Simulation summary

At the PET-MAD-S 1.6 (machine-learned potential) level, AuCu5 (space group P-62m) shows an enthalpy of formation of 0.0 eV/atom.
At the r²SCAN+SOC level, conduction electrons in triclinic ZnTaO3F (space group P-1) shows a S (600 K, doping 1e+18 cm⁻³) of -726 μV/K, a S (600 K, doping 1e+19 cm⁻³) of -528 μV/K, a S (600 K, doping 1e+20 cm⁻³) of -331 μV/K and a S (600 K, doping 1e+21 cm⁻³) of -144 μV/K.
At the DFT-r2SCAN level, Cr2Co3Ir3 (space group Pm) shows a DOS(EF) of 0.61 per eV per atom.
According to DFT-r2SCAN, orthorhombic Ca2Cu5Al5 (space group Pmmm) has an ε1 at 633 nm of -0.66 and an imaginary part of the dielectric constant at a wavelength of 633 nm of 19.
According to r²SCAN+rVV10, 1L-MoSTe/1L-HfSeS (remark: unreliable, as it has next to no gap) has a binding energy between the layers of 15.91 meV/Å^2, an interface spacing of 3.63 Å and an interface dipole energy of -0.20 eV.
According to DFT-r2SCAN, HfCo2Ir (space group P4/mmm) has an ε2^inter(0.5 eV) of 26, an ε2^inter(0.75 eV) of 27, an ε2^inter(1 eV) of 34, an ε2^inter(1.25 eV) of 37, an ε2^inter(1.5 eV) of 30 and an ε2^inter(2 eV) of 31.
According to r²SCAN+U, a (010)-oriented surface of CaNiSi2O6 clinopyroxene (outermost layer half a plane of O, subsurface Ca) has an occupied surface-state energy relative to the VBM of 0.20 eV, a bulk CBM minus lowest unoccupied surface-state energy of 1.22 eV and a direction-averaged surface stress (tensile positive) of 1.1 N/m.
According to r²SCAN+rVV10, cubic RhZnSb (space group Fm-3m) has a theoretical density of 8.80 g/cm^3, an energy of cohesion of 3.83 eV/atom and a total DOS at the Fermi energy of 0.601 per eV per atom.
According to DFT-r2SCAN, tetragonal CrCo2Zn2 (space group I4/mmm) has a mean imaginary dielectric constant ε₂ due to interband transitions at wavelengths of 800 to 2500 nm of 29.
At the r²SCAN+rVV10 level, orthorhombic antimony sulfobromide (SbSBr) (space group Pnma) shows a nearest-neighbour bond length d(Sb–S) of 2.49 Å and a nearest-neighbour bond length d(Sb–Br) of 2.93 Å.
According to r²SCAN+rVV10, monoclinic indium(III) telluride (In2Te3) (space group Cc) has an average Bader volume of In of 24.5 Å^3 and an average Bader volume of Te of 43.9 Å^3.
According to r²SCAN+U, trigonal Na2Ba6Mn2Ta2O17 (space group P-3m1) has an average Bader volume of Na of 7.3 Å^3, an average Bader volume of Ba of 23.3 Å^3, an average Bader volume of Mn of 7.6 Å^3, an average Bader volume of Ta of 8.9 Å^3 and an average Bader volume of O of 14.7 Å^3.